DFT results

crystal & method & result \\
\hline
HfSeS on In2Se3-oct & HSE06 with r2SCAN's spin-orbit shift & theoretical bandgap of In$_2$Se$_3$-oct 1.50 eV; theoretical bandgap of HfSeS 1.41 eV \\
HfNI/BiITe van der Waals heterostructure & HSE06 with r2SCAN's spin-orbit shift & theoretical bandgap of BiITe 1.17 eV; theoretical bandgap of HfNI 1.37 eV \\